Calculated properties

According to r²SCAN+rVV10, trigonal PrK2CsSb2O6 (No. 164) has a unit cell volume of 256.4 Å³ and a number of formula units Z of 1.

At the SG4 level, tetragonal PbZnCdGeAs4 (No. 82) shows a volume of the unit cell (16 atoms) of 411.0 Å³.

At the r2SCAN level, cubic ZrHf3N3 (No. 217) shows a unit cell volume (56 atoms) of 749.3 Å³.

At the r2SCAN level, tetragonal Au5Cu4 (No. 139) shows a unit cell volume (Z = 2) of 269.6 Å³.

At the r2SCAN level, cubic perovskite RuBaO3 shows a unit cell volume (Z = 1) of 65.20 Å³.

At the PBE level, ScVNi2Sn2 (P-4m2) shows a unit cell volume (Z = 1) of 107.5 Å³ and a volume per atom of 17.91 Å³.

According to r²SCAN+rVV10, rhombohedral PaHI2 (No. 160) has a unit cell volume (hexagonal axes) of 328.0 Å³, a number of atoms in the cell of 12 and a volume per atom of 27.33 Å³.

According to PBEsol, scheelite-type VYO4 has a unit cell volume (Z = 4) of 278.9 Å³.

At the r²SCAN+rVV10 level, monoclinic Li2KRbO2 (No. 12) shows a unit cell volume of 363.6 Å³, a number of atoms in the cell of 24 and a volume per atom of 15.15 Å³.

At the r2SCAN level, Cu2NiSn (F-43m) shows a conventional cell volume (Z = 4) of 215.1 Å³.

According to PET-OMat-S (machine-learned potential), orthorhombic Cd3MnO4 (No. 47) has a volume of the unit cell (Z = 1) of 105.2 Å³ and a volume per atom of 13.15 Å³.

According to r2SCAN, triclinic Cs11Sb3O13 (No. 2) has a volume of the unit cell (Z = 2) of 1442 Å³.

According to WC, Al3GaO6 (R3) has a unit cell volume (hexagonal axes) of 268.5 Å³ and a number of formula units Z of 3.

According to HSE06, monoclinic ZnBi2F8 (No. 12) has a unit cell volume (22 atoms) of 326.5 Å³ and a volume per atom of 14.84 Å³.

At the r2SCAN level, orthorhombic Ir3Zr2Si5 (No. 72) shows a volume of the conventional unit cell of 627.2 Å³, a number of formula units Z of 4 and a volume per atom of 15.68 Å³.

At the r²SCAN+SOC level, orthorhombic SnHgCu2Te2Se2 (No. 42) shows a cell volume (Z = 4) of 876.1 Å³ and a volume per atom of 27.38 Å³.